Simulation summary

cubic CaLaRh4 (F-43m, No. 216) | DFT-r2SCAN | ε1 at 633 nm -14 | ε2 at 633 nm 19
trigonal Sc2Rh12Si7 (P-3, No. 147) | DFT-r2SCAN | ε1 at 633 nm -2.0 | ε2 at 633 nm 25
tetragonal Ba2Pt3CuSn4 (P-4m2, No. 115) | DFT-r2SCAN | ε1 at 633 nm -8.7 | ε2 at 633 nm 17
orthorhombic TbOsB4 (Pbam, No. 55) | DFT-r2SCAN | ε1 at 633 nm 9.7 | ε2 at 633 nm 12